Computed values

At the r2SCAN+U level, KNa2Ni2O4 in P2_1/c shows a single-crystal elastic constant C11 of 136 GPa, a single-crystal elastic constant C12 of 35.9 GPa, a single-crystal elastic constant C13 of 35.7 GPa, a single-crystal elastic constant C22 of 184 GPa, a single-crystal elastic constant C23 of 25.1 GPa and a single-crystal elastic constant C33 of 71.0 GPa.
According to r2SCAN, Zr4Fe2In5 in P2/m has a single-crystal elastic constant C11 of 157 GPa, a single-crystal elastic constant C12 of 60.1 GPa, a single-crystal elastic constant C13 of 59.6 GPa, a single-crystal elastic constant C22 of 150 GPa, a single-crystal elastic constant C23 of 61.3 GPa and a single-crystal elastic constant C33 of 180 GPa.
At the r2SCAN+U+rVV10 level, NaMo6Cl13 in P-1 shows a single-crystal elastic constant C45 of -2.7 GPa, a single-crystal elastic constant C46 of 0.7 GPa and a single-crystal elastic constant C56 of -1.1 GPa.
At the r2SCAN level, Sr2Au3Al5 in Ibam shows a single-crystal elastic constant C11 of 118 GPa, a single-crystal elastic constant C12 of 62.8 GPa, a single-crystal elastic constant C13 of 61.8 GPa, a single-crystal elastic constant C22 of 105 GPa, a single-crystal elastic constant C23 of 52.0 GPa and a single-crystal elastic constant C33 of 112 GPa.
At the r2SCAN level, Sc4Ru2Sn5 in P2/m shows a single-crystal elastic constant C46 of -0.7 GPa.
At the r2SCAN level, AgBa2O6Te in I4/m shows a single-crystal elastic constant C11 of 199 GPa, a single-crystal elastic constant C12 of 78.8 GPa, a single-crystal elastic constant C13 of 80.6 GPa, a single-crystal elastic constant C33 of 122 GPa, a single-crystal elastic constant C44 of 31.7 GPa and a single-crystal elastic constant C66 of 46.4 GPa.
At the r2SCAN level, Br2Ca6HN3 in P-3m1 shows a single-crystal elastic constant C11 of 134 GPa, a single-crystal elastic constant C12 of 37.4 GPa, a single-crystal elastic constant C13 of 24.9 GPa, a single-crystal elastic constant C33 of 95.2 GPa, a single-crystal elastic constant C44 of 32.8 GPa and a single-crystal elastic constant C14 of -0.4 GPa.
At the r2SCAN+rVV10 and r2SCAN level, Ga4SnSe7 in Pc shows a single-crystal elastic constant C44 of 16.8 GPa, a single-crystal elastic constant C55 of 10.9 GPa, a single-crystal elastic constant C66 of 14.8 GPa, a single-crystal elastic constant C15 of -0.2 GPa, a single-crystal elastic constant C25 of -0.5 GPa and a single-crystal elastic constant C35 of -4.2 GPa.